{"formula": "gold oxide AuO", "sg": "No. 15", "case": "hole-type charge carriers", "xc": "HSE06+SOC", "Seebeck coefficient at room temperature and a carrier concentration of 1e+18 cm⁻³ [μV/K]": 73, "Seebeck coefficient at room temperature and a carrier concentration of 1e+19 cm⁻³ [μV/K]": 138, "Seebeck coefficient at room temperature and a carrier concentration of 1e+20 cm⁻³ [μV/K]": 159, "Seebeck coefficient at room temperature and a carrier concentration of 1e+21 cm⁻³ [μV/K]": 36}
{"formula": "MoIr2Rh", "sg": "Cmcm", "xc": "hybrid DFT (HSE06)", "density of states within about 0.4 eV of the Fermi energy [states/eV per atom]": 0.524}